Q: What does r2SCAN give for monoclinic AgSe₄Sr₂Y (P2/m)?
A: The enthalpy of formation is -1.8 eV/atom.

Task: estimate the WC result for trigonal CdHg₅S₄Te₂ (P3m1).
Answer: enthalpy of formation -0.3 eV/atom

Q: What does PBEsol give for tetragonal Cd₂IrSn₂ (P4/nbm) (SL with (m, n) = (2, 2))?
A: The enthalpy of formation is 0.0 eV/atom.

Q: What does r2SCAN+U give for tetragonal CaMg₇Ni₁₆O₃₂ (I4̄2m)?
A: The enthalpy of formation is -1.6 eV/atom.

Q: What does PBEsol give for tetragonal BaCuFTe (P4/nmm)?
A: The enthalpy of formation is -1.9 eV/atom.

Q: What does r2SCAN give for hexagonal PdSc₂Si₃ (P6/mmm)?
A: The enthalpy of formation is -0.8 eV/atom.

Task: estimate the SCAN result for tetragonal Ge₂V (I4/mmm) (remark: doubtful: it includes the strain energy of another functional's geometry).
Answer: enthalpy of formation -0.2 eV/atom

Task: estimate the r2SCAN+rVV10 result for NaTl2InBr4 (P2/m).
Answer: enthalpy of formation -1.1 eV/atom

In experiments on CV (Fm-3m), the formation enthalpy is -100.83 kJ/mol (298 K).
Q: What does r2SCAN give for rock salt CV?
A: The enthalpy of formation is -0.5 eV/atom.

Task: estimate the r2SCAN result for triclinic Cu₂PtSi (P1).
Answer: enthalpy of formation -0.3 eV/atom

Q: What does r2SCAN give for trigonal BiGeO₆Rh (P3̄1c)?
A: The enthalpy of formation is -1.2 eV/atom.

Task: estimate the optPBE-vdW result for B2Al4Sb3As3 (P3m1).
Answer: enthalpy of formation -0.1 eV/atom